Simulation summary

With PBEsol, we obtain for tetragonal LaY2In in I-4m2, #119 a bulk modulus K of 48 GPa.
Calculations on tetragonal CaIrGe in P4/nmm, #129 with r²SCAN yield a bulk modulus K of 81 GPa.
Calculations on ErNiGe2 in Cmcm with r²SCAN yield a bulk modulus K of 113 GPa.
Calculations on triclinic C14H32Br6P2Se in P-1, #2 with r2SCAN+rVV10 yield a bulk modulus K of 14 GPa.
With r²SCAN, we obtain for tetragonal Cu2ZnO4 in I41/amd, #141 a bulk modulus K of 96 GPa.
With r²SCAN, we obtain for Ca2Pt6SnB in R-3m a bulk modulus K of 134 GPa.
With r2SCAN+U, we obtain for monoclinic Ni3Sn(PO4)4 in Pm, #6 a bulk modulus K of 64 GPa.
Calculations on Ti7In3 in C2/m with r²SCAN yield a bulk modulus K of 103 GPa.
Calculations on rhombohedral Hf2MoAl3 in R-3m, #166 with r²SCAN yield a bulk modulus K of 147 GPa.
With r²SCAN, we obtain for tetragonal YZr2Rh3 in P4/mmm, #123 a bulk modulus K of 137 GPa.
With r²SCAN, we obtain for rhombohedral LiBa2Al(BF4)2F6 in R3, #146 a bulk modulus K of 48 GPa.
Calculations on triclinic MnFe(BO3)2 in P-1, #2 with r2SCAN+U yield a bulk modulus K of 177 GPa.
Calculations on Pd6Si5 in P21/m with r²SCAN yield a bulk modulus K of 160 GPa.
Calculations on ScAl2N3 in I-4m2 with PBEsol yield a bulk modulus K of 180 GPa.
With PBEsol, we obtain for monoclinic MnCrB8 in P2/m, #10 a bulk modulus K of 284 GPa.
With r²SCAN, we obtain for rhombohedral Ta2VCr3 in R-3m, #166 a bulk modulus K of 248 GPa.